| formula | space group | functional | E$_f$ [eV atom⁻¹] |
|---|---|---|---|
| orthorhombic NiRu$_3$Al$_4$ | Pmmm | DFT-r2SCAN | -0.76 |
| triclinic CsSbTe$_2$Se$_2$ | P$\bar{1}$ | r2SCAN+rVV10 | -0.51 |
| tetragonal Al$_2$SnS$_4$ | I4 | DFT-r2SCAN | -1.00 |
| tetragonal Nd$_3$Ni$_2$Al$_5$ | P4/mbm | r2SCAN+rVV10 | -0.55 |